Computed values

crystal & space group & case & functional & density of states within about 0.4 eV of the Fermi level [states/eV per atom] \\
\hline
ZrPd3 & No. 139 & neutral antisite Pd on the Zr sublattice (Pd_Zr), 32-atom host supercell & HSE06 & 0.298 \\
Zr3SiN & No. 63 & In-for-Si substitution (In_Si), sublattice concentration 1/6 & HSE06 & 0.378 \\